Simulation summary

Within r2SCAN+rVV10 with independent particles and HSE06's gap, at long wavelengths, gamma-GeTe (Pnma, #62) is found to have a static birefringence Δn (IPA) of 0.506 and an index of refraction n(λ → ∞) at the independent-particle level of 6.87. In experiments on GeTe (R3m), the refractive index is 6 (polycrystal, 298 K, zero-frequency limit, electronic part only).